Simulation summary

Task: estimate the r²SCAN result for Sc4Ag2ZnAl [R-3m].
Answer: nearest neighbours (Sc–Zn) 2.88 Å, nearest neighbours (Sc–Ag) 2.90 Å and nearest neighbours (Sc–Al) 2.96 Å

Task: estimate the LDA result for an As substitutional on S (next to 1 Mg and 3 Ti) in Mg2ScTi3S8 [No. 166] (1 in every 16 substituted) (remark: doubtful: the average over energy may be far from the value at the Fermi level itself, and can even change the other way).
Answer: density of states within about 0.4 eV of the Fermi level 0.662 states/eV per atom

Q: What does r²SCAN give for Pd2Ge3 [No. 194] (remark: without LO-TO splitting)?
A: The highest zone-center phonon is 219 cm⁻¹.

Task: estimate the r2SCAN+rVV10 with HSE06 band edges result for a Br substitutional on Cl in C13H11ClCuN3 [No. 36] (chemical potential limit: equilibrium with host decomposition phases).
Answer: formation energy with Fermi level at valence band top (charge 0) 0.02 eV

Q: What does r2SCAN+rVV10 give for Zn2GeTe4(1 0 1) [No. 121]?
A: The surface ionization energy is 5.39 eV.

Q: What does r²SCAN give for Sr4RuO6 [No. 167]?
A: The bulk modulus is 106 GPa.

Task: estimate the BEEF-vdW result for Ag2Hg2InAsSe6 [No. 8].
Answer: formation energy -0.17 eV per atom

Q: What does r2SCAN+rVV10 give for NiIr2Se5 [Cmcm] (remark: has imaginary modes)?
A: The most imaginary phonon frequency is -43 cm-1 and the highest phonon frequency is 302 cm-1.

Q: What does r²SCAN give for CePtSnH2 [No. 194]?
A: The site moments (Ce) is 0.94 μB.

Q: What does r2SCAN+rVV10 give for amorphous Si79Ti16Mg5 oxide (remark: a learned potential made the glass)?
A: The harmonic heat capacity (100 K) is 0.269 J/(g K), the harmonic heat capacity (150 K) is 0.417 J/(g K), the harmonic heat capacity (200 K) is 0.539 J/(g K), the harmonic heat capacity (250 K) is 0.641 J/(g K), the harmonic heat capacity (300 K) is 0.726 J/(g K) and the harmonic heat capacity (400 K) is 0.854 J/(g K).

As measured, Ni3Si2 (Cmc21) has a resistivity of 79 μΩ cm (298 K).
Task: estimate the phonons alone in r2SCAN, at 300 K result for Ni3Si2 [No. 11] (spin-orbit: if heavy).
Answer: phonon-limited resistivity at 300 K 15.96 μΩ cm and mean free path of electrons at 300 K in r2SCAN, with any correction for spin-orbit coupling 7.7 nm

Q: What does r2SCAN+U give for NpPu2F8 [No. 12]?
A: The theoretical band gap is 0.00 eV.